r2SCAN, by a search for non-collinear orders predicts that Ba3MnIr3O14 (Cm) has a M_tot (noncollinear) of 0.78 μB per formula unit. r2SCAN, by a search for non-collinear orders gives Ca5Ir3O12 (P-62m) a M_tot (noncollinear) of 1.67 μB per formula unit.